DFT results

MnCoF4 (space group Cmmm, orthorhombic)
functional: DFT-PBEsol
conventional cell volume: 144.4 Å³
number of formula units Z: 2

NbSb2 (space group C2/m, monoclinic)
functional: WC
unit cell volume (12 atoms): 272.7 Å³

Lu2Mn2O7 (space group Fd-3m, cubic)
functional: SevenNet-l3i5 (machine-learned potential)
unit cell volume: 969.9 Å³
number of formula units Z: 8

Rb2Hg3O4 (space group Ibam, orthorhombic)
functional: DFT (r2SCAN)
unit-cell volume (Z = 4): 699.5 Å³
volume per atom: 19.43 Å³

BeFe2Si (space group Fm-3m, cubic)
functional: DFT (r2SCAN)
volume of the unit cell (Z = 4): 155.1 Å³

RuO2 (space group Pa-3, cubic)
functional: SevenNet-l3i5 (machine-learned potential)
unit-cell volume: 117.6 Å³
number of atoms in the cell: 12

Ni2Al2Ge (space group P3m1, trigonal)
functional: DFT (r2SCAN)
conventional cell volume: 67.15 Å³
number of formula units Z: 1
volume per atom: 13.43 Å³

In2B2Al3Sb7 (space group R3m)
functional: TM
volume of the unit cell (hexagonal axes): 1141 Å³
number of atoms in the cell: 42

Ta2RhNi8 (space group C2/m, monoclinic)
functional: DFT-PBEsol
unit cell volume: 260.2 Å³
number of atoms in the cell: 22

Hf4N (space group Cmmm, orthorhombic)
functional: DFT-PBEsol
unit cell volume: 181.0 Å³
number of atoms in the cell: 10
volume per atom: 18.10 Å³

WZ InAs
functional: DFT-PBEsol
cell volume: 112.9 Å³
number of atoms in the cell: 4

MoPt2Si3 (space group Pmc21)
functional: PET-OMAD-S (machine-learned potential)
volume of the conventional unit cell: 174.3 Å³
number of formula units Z: 2

V6PdPt (space group Pm-3)
functional: DFT (r2SCAN)
unit cell volume (Z = 1): 109.7 Å³
volume per atom: 13.71 Å³

YZn5 (space group P6/mmm)
functional: PET-OMAD-S (machine-learned potential)
unit-cell volume (Z = 1): 97.38 Å³

EuPt3 (space group Fm-3m, cubic)
functional: PET-OMat-S (machine-learned potential)
unit cell volume (Z = 4): 301.5 Å³
volume per atom: 18.84 Å³

CaAg4P2 (space group Cmmm, orthorhombic)
functional: DFT (r2SCAN)
cell volume (14 atoms): 257.2 Å³